DFT results

r²SCAN predicts that La5AlSi2 (I4/mcm, No. 140) has an energy above hull of 8 meV/atom, a cohesive energy of 4.64 eV/atom, a states at Fermi level of 0.70 per eV per atom, an unenhanced Sommerfeld coefficient of 13.20 mJ/(mol K²) and a density of 5.48 g/cm³. r²SCAN gives CuAu3ZnGa (P21/m) an energy above hull of 49 meV/atom, a cohesive energy of 3.20 eV/atom, a states at Fermi level of 0.24 per eV per atom, an unenhanced Sommerfeld coefficient of 3.36 mJ/(mol K²), a density of 13.85 g/cm³ and a formation energy with spin-orbit coupling of -0.133 eV/atom. r²SCAN predicts that Cu6NiGeS8 (F-43m) has an energy above hull of 12 meV/atom, a cohesive energy of 3.85 eV/atom, a states at Fermi level of 0.70 per eV per atom, an unenhanced Sommerfeld coefficient of 26.4 mJ/(mol K²) and a density of 4.57 g/cm³. r²SCAN predicts that Sc2Mo (C2/m, No. 12) has an energy above hull of 56 meV/atom, a cohesive energy of 4.51 eV/atom, a states at Fermi level of 0.82 per eV per atom, an unenhanced Sommerfeld coefficient of 5.82 mJ/(mol K²) and a density of 4.87 g/cm³. r²SCAN predicts that Ca4MgAg (F-43m, No. 216) has an energy above hull of 0.0 meV/atom, a cohesive energy of 2.31 eV/atom, a states at Fermi level of 0.93 per eV per atom, an unenhanced Sommerfeld coefficient of 13.08 mJ/(mol K²) and a density of 2.41 g/cm³. r²SCAN predicts that Ag2Au4Zn3 (C2/m, No. 12) has an energy above hull of 29 meV/atom, a cohesive energy of 2.80 eV/atom, a states at Fermi level of 0.22 per eV per atom, an unenhanced Sommerfeld coefficient of 4.77 mJ/(mol K²), a density of 13.62 g/cm³ and a formation energy with spin-orbit coupling of -0.157 eV/atom. r²SCAN predicts that Pt2MnAl (P4/mmm) has an energy above hull of 4 meV/atom, a cohesive energy of 5.48 eV/atom, a states at Fermi level of 0.20 per eV per atom, an unenhanced Sommerfeld coefficient of 1.88 mJ/(mol K²), a density of 13.5 g/cm³ and a formation energy with spin-orbit coupling of -0.905 eV/atom. r²SCAN gives Rh4Pt8In (C2/m, No. 12) an energy above hull of 36 meV/atom, a cohesive energy of 5.47 eV/atom, a states at Fermi level of 1.08 per eV per atom, an unenhanced Sommerfeld coefficient of 33.1 mJ/(mol K²), a density of 17.55 g/cm³ and a formation energy with spin-orbit coupling of -0.113 eV/atom.